Calculated properties

| Compound | Space group | Case | Theory | Remark | Result |
|---|---|---|---|---|---|
| PuZnPN | R-3m | - | r2SCAN | - | electrons per atom (filled shells, Pu 6d) 1.9; band centre from the Fermi level (filled shells, Pu 6d) -3.56 eV; electrons per atom (filled shells, Pu 5f) 5.0; band centre from the Fermi level (filled shells, Pu 5f) -1.20 eV; electrons per atom (filled shells, Zn 3d) 10; band centre from the Fermi level (filled shells, Zn 3d) -7.39 eV |
| a-Si-Te-Ge (35 at.% Te and 26 at.% Ge, balance Si) | - | - | r2SCAN+rVV10 | a learned potential made the glass; this method failed its lab check; its conductivities tend to be low | Allen-Feldman thermal conductivity (600 K) 0.182 W/(m K) |
| AcIrZn | P63/mmc | - | r2SCAN | - | field gradient Vzz (Ac) -18.0 ×10²¹ V/m²; field gradient's asymmetry (Ac) 0.00; field gradient Vzz (Zn) 10.3 ×10²¹ V/m²; field gradient's asymmetry (Zn) 0.00; quadrupole coupling size (Zn) 30.3 MHz; highest NQR line (Zn) 9.10 MHz |
| AlN/In0.125Al0.4375Ga0.4375N on AlN(0001) | - | - | HSE06+SOC | this method failed a lab check: barrier for holes | hole barrier from the first layer into the second -0.643 eV |
| a-Hf0.8Mg0.2O1.31N0.33/GaN gate stack | - | - | r2SCAN with hybrid band edges | a learned potential made the glass; this method failed a lab check: barrier for electrons | electron barrier 1.446 eV |
| LaAlO3 | #63 | temperature: 300 K | r2SCAN | - | median free path (heat carriers) 43 nm; median speed (heat carriers) 3.1 km/s; median lifetime (heat carriers) 11 ps |
| Ni8AlB2 | #12 | - | r2SCAN | - | states at the Fermi level 0.59 per eV per atom |
| Ca2MgGa7 | #115 | - | r2SCAN | - | resistivity times mean free path along worst axis 71.7 ×10⁻¹⁶ Ω m² |
| ScMg2Rh | #139 | - | r2SCAN | - | field gradient Vzz (Sc) 0.90 ×10²¹ V/m²; field gradient's asymmetry (Sc) 0.00; quadrupole coupling size (Sc) 4.81 MHz; highest NQR line (Sc) 1.03 MHz; field gradient Vzz (Rh) 0.97 ×10²¹ V/m²; field gradient's asymmetry (Rh) 0.00 |
| Sc6SbAs2Te3 | C2/m | 121Sb Mössbauer spectrum | r2SCAN | - | isomer shift against InSb (Sb) 1.52 mm/s; quadrupole coupling (Sb) -0.98 mm/s; field gradient Vzz (Sb) 2.25 ×10²¹ V/m²; field gradient's asymmetry (Sb) 0.09 |
| YPd4 | Imma | - | r2SCAN | - | states at the Fermi level per eV per atom of its element (Y 4d) 0.27; states at the Fermi level per eV per atom of its element (Pd 4d) 0.45 |
| Er2HfS5 | #62 | - | r2SCAN shifted to the HSE06 gap | 4f levels left out | calculated onset above band gap 0.49 eV; onset of direct absorption at 10 per μm 3.28 eV; direct absorption at 589 nm 0.075 per μm; efficiency of an ideal solar cell 0.5 μm thick by direct absorption 10.7 % |
| Sr2LaBiO6 | #148 | electrons | r2SCAN+SOC | - | Seebeck coefficient at 600 K (doping 1e+18 per cm³) -642 μV/K; Seebeck coefficient at 600 K (doping 1e+19 per cm³) -444 μV/K; Seebeck coefficient at 600 K (doping 1e+20 per cm³) -252 μV/K; Seebeck coefficient at 600 K (doping 1e+21 per cm³) -98 μV/K |
| C6H15Cl3N3P3 | #2 | - | r2SCAN+SOC | - | valence spin splitting 0.00 meV; valence spin splitting coefficient α 0.00 eV Å; conduction spin splitting 0.00 meV; conduction spin splitting coefficient α 0.00 eV Å |
| CaCrP2O7 | P-1 | at 300 K | r2SCAN+U | - | lattice thermal conductivity within one 100 nm grain (a) 2.0 W/(m K); lattice thermal conductivity within one 100 nm grain (b) 2.8 W/(m K); lattice thermal conductivity within one 100 nm grain (c) 1.4 W/(m K) |
| WPd2 | #71 | (001)-oriented surface | PBEsol | - | work function 5.21 eV |